Calculated properties

compound & space group & theory & unscreened free-electron (Drude) plasma energy [eV] & minimum Drude plasma frequency over polarization directions [eV] & lowest plasmon energy [eV] & solar absorptance of an opaque sample [%] & luminous transmittance of a 10 nm thick film [%] & hyperbolic bandwidth [eV] \\
\hline
ScZr$_{2}$Ni$_{9}$ & P4/mmm, No. 123 & DFT (r2SCAN) & 3.33 & 3.17 & 9.81 & 41 & 11 & 0.00 \\